Computed values

| Formula | Symmetry | Functional | Result |
|---|---|---|---|
| monoclinic CsKH2S2 | No. 6 | PBEsol | conventional cell volume 158.9 Å³; number of formula units Z 1 |
| Sr2Ni3ZnGa4 | P-4m2 | PET-OMat-S (machine-learned potential) | volume of the conventional unit cell 187.0 Å³; number of formula units Z 1 |
| tetragonal CaRuGe3 | No. 107 | r2SCAN | unit cell volume (Z = 2) 194.2 Å³ |
| hexagonal Zr4HgGeC2 | No. 187 | PBEsol | unit-cell volume 134.8 Å³; number of formula units Z 1; volume per atom 16.85 Å³ |
| Zr2GaC | R3m | PBEsol | cell volume (hexagonal axes, 12 atoms) 199.3 Å³ |
| NaSnP | P63mc | r2SCAN | unit cell volume (Z = 2) 153.5 Å³ |
| cubic BaSrTi2O6 | No. 225 | AM05 | unit cell volume (40 atoms) 491.8 Å³ |
| trigonal CS2 | No. 164 | LDA | volume of the unit cell 39.96 Å³; number of formula units Z 1; volume per atom 13.32 Å³ |
| Nb2WHfO8 | Cmmm | PBEsol | unit cell volume (Z = 2) 281.6 Å³ |
| Ge2Si3Se5 | P-1 | r2SCAN+rVV10 | volume of the conventional unit cell (60 atoms) 1531 Å³ |
| Ba4CaS5 | I4/mmm | r2SCAN | unit cell volume 628.0 Å³; number of atoms in the cell 20 |
| tetragonal SnGeC6 | No. 111 | LDA | cell volume (8 atoms) 74.19 Å³ |
| orthorhombic In2SbAs | No. 46 | PBEsol | volume of the unit cell 995.2 Å³; number of atoms in the cell 32 |
| hexagonal RbZnSb | No. 187 | PET-OMat-S (machine-learned potential) | cell volume V (3 atoms) 104.7 Å³ |
| cubic MgAg2In | No. 225 | HSE06 | cell volume V 304.5 Å³; number of formula units Z 4 |
| monoclinic In2Al3GaAs4P2 | No. 8 | PBEsol | volume of the conventional unit cell (24 atoms) 567.2 Å³ |